rhombohedral BiScO3 (space group R3m) by DFT-PBEsol -> unit cell volume (hexagonal axes) 215.1 Å³, number of atoms in the cell 15
orthorhombic Zr2TaN3 (space group Immm) by MACE-MPA-0 (machine-learned potential) -> unit cell volume (12 atoms) 140.9 Å³
MnCo2 (space group P-3m1) by DFT (LDA) -> unit cell volume (Z = 1) 29.18 Å³
tetragonal Y2CoPt3Si4 (space group P-4m2) by DFT-r2SCAN -> unit cell volume 166.3 Å³, number of atoms in the cell 10